Simulation summary

Crystal & Space group & Theory & Total magnetic moment per formula unit [μB] \\
\hline
Fe$_3$IrSc$_2$ & R-3m & r2SCAN meta-GGA & 6.61 \\
BO$_6$Sc$_3$ & Cmc2$_1$ & r²SCAN+rVV10 & 0.00 \\
CoNaO$_4$Ti & Pmmn & r2SCAN meta-GGA & 0.00 \\
GeRe$_9$ & Amm2 & r2SCAN meta-GGA & 0.00 \\